* Pt2SrB2C (#139): r2SCAN meta-GGA cell volume (12 atoms) 161.4 Å³